Li10Hg2S7 (lithium mercury sulfide) (space group Cm)
functional: r2SCAN meta-GGA
cell volume V (38 atoms): 676.0 Å³
volume per atom: 17.79 Å³

ordered Hf0.5Ti0.5O2 (space group C2)
functional: MACE-MPA-0 (machine-learned potential)
volume of the unit cell (12 atoms): 157.3 Å³
volume per atom: 13.11 Å³

Pt2Si (platinum silicide) (space group P63/mmc)
functional: r2SCAN meta-GGA
volume of the conventional unit cell: 89.90 Å³
number of formula units Z: 2
volume per atom: 14.98 Å³

Al2Mg3Si3N8 (space group Pm)
functional: SevenNet-l3i5 (machine-learned potential)
unit cell volume (16 atoms): 173.5 Å³

NaPb2GdTe4 (sodium lead gadolinium telluride) (space group I4/mmm)
functional: r2SCAN meta-GGA
cell volume: 537.3 Å³
number of atoms in the cell: 16
volume per atom: 33.58 Å³

BaAl4Se7 (barium aluminum selenide) (space group Pc)
functional: revTPSS
unit-cell volume: 635.8 Å³
number of atoms in the cell: 24
volume per atom: 26.49 Å³

HfZr2Al4C6 (space group R-3m)
functional: r2SCAN meta-GGA
unit cell volume (hexagonal axes): 471.5 Å³
number of formula units Z: 3

SrAl2SnO6 (strontium aluminum tin oxide) (space group R32)
functional: SevenNet-0 (machine-learned potential)
conventional cell volume (hexagonal axes, 30 atoms): 321.5 Å³